First-principles data

| Compound | Space group | Functional | Result |
|---|---|---|---|
| monoclinic Sn<sub>2</sub>Si<sub>3</sub> | Cm | GFN1-xTB (tight binding) | unit cell volume 516.1 Å³; number of formula units Z 4 |
| caesium-I | - | WC | unit cell volume 221.5 Å³; number of atoms in the cell 2; volume per atom 110.7 Å³ |
| cubic RaAc<sub>3</sub> | Pm-3m | r²SCAN | unit cell volume 199.3 Å³; number of formula units Z 1 |
| monoclinic LaY<sub>3</sub>Pt<sub>4</sub>Bi<sub>4</sub> | Cm | PET-OMAD-S (machine-learned potential) | unit cell volume 604.0 Å³; number of formula units Z 2 |
| Mg2GeO4 | Fd-3m | r²SCAN | unit-cell volume (56 atoms) 559.9 Å³; volume per atom 9.998 Å³ |
| Li2B3N3Br2 | P321 | rev-vdW-DF2 | unit cell volume (10 atoms) 161.6 Å³ |
| tetragonal InAlP<sub>2</sub> | P-4m2 | GFN1-xTB (tight binding) | volume of the unit cell 95.01 Å³; number of formula units Z 1 |
| hexagonal YbAuSn | P-6m2 | r2SCAN+rVV10 | unit cell volume (Z = 3) 205.6 Å³ |
| rhombohedral CoPdO<sub>3</sub> | R-3 | GGA-PBEsol | cell volume V (hexagonal axes) 292.2 Å³; number of atoms in the cell 30; volume per atom 9.741 Å³ |
| α-lithium iodate | - | SCAN+rVV10 | conventional cell volume 127.1 Å³; number of atoms in the cell 10; volume per atom 12.71 Å³ |
| monoclinic MgPt<sub>2</sub>Ni | C2/m | GGA-PBEsol | volume of the unit cell (Z = 2) 110.9 Å³ |
| monoclinic Co<sub>3</sub>NiAlSi<sub>3</sub> | Pm | r²SCAN | cell volume V 94.16 Å³; number of formula units Z 1 |
| orthorhombic K<sub>2</sub>CuSb | Cmcm | r²SCAN | volume of the unit cell 519.7 Å³; number of atoms in the cell 16 |
| triclinic NiCO<sub>3</sub>·5H<sub>2</sub>O | P-1 | r2SCAN+rVV10 | unit-cell volume (Z = 2) 293.2 Å³ |
| orthorhombic Sr<sub>3</sub>Co<sub>2</sub>Sn<sub>7</sub> | Cmmm | r²SCAN | unit cell volume (24 atoms) 614.9 Å³ |
| rhombohedral K<sub>3</sub>La<sub>3</sub>PtO<sub>8</sub> | R-3m | r²SCAN | cell volume V (hexagonal axes) 821.2 Å³; number of formula units Z 3; volume per atom 18.25 Å³ |